| Compound | Space group | Theory | Result |
|---|---|---|---|
| trigonal NaSrLaBr6 | P3 | PBEsol | volume of the unit cell 253.7 Å³; number of formula units Z 1 |
| orthorhombic Ge3Si5 | Pmm2 | GFN1-xTB (tight binding) | volume of the unit cell 182.5 Å³; number of formula units Z 1 |
| triclinic SICl | P1 | HSE06+D3 | volume of the unit cell (Z = 2) 224.6 Å³ |
| tetragonal Pd4Ni | I4/m | PBEsol | volume of the unit cell 138.4 Å³; number of atoms in the cell 10; volume per atom 13.84 Å³ |
| tetragonal RbMg2AsSe | I-4m2 | PBEsol | volume of the unit cell 321.1 Å³; number of atoms in the cell 10; volume per atom 32.11 Å³ |
| rhombohedral ScIn2GaO6 | R3 | MACE-MPA-0 (machine-learned potential) | volume of the unit cell (hexagonal axes) 360.6 Å³; number of atoms in the cell 30; volume per atom 12.02 Å³ |
| benitoite-type barium zirconium silicate | - | rigid-ion Morse (force field) | volume of the unit cell (Z = 2) 411.5 Å³ |
| tetragonal tin(IV) selenide | I-42d | r2SCAN | volume of the unit cell 389.9 Å³; number of formula units Z 4 |
| monoclinic NaLiTaNbTe4 | C2/m | r2SCAN | volume of the unit cell (32 atoms) 769.7 Å³; volume per atom 24.05 Å³ |
| monoclinic Tl3Y2PuSe6 | C2/m | r²SCAN+rVV10 | volume of the unit cell (Z = 2) 695.8 Å³ |
| cubic CdSc2O4 | Fd-3m | PW91 | volume of the unit cell (56 atoms) 739.8 Å³ |
| tetragonal BaPd2InAl | P4/nmm | r²SCAN+rVV10 | volume of the unit cell 224.8 Å³; number of formula units Z 2; volume per atom 22.48 Å³ |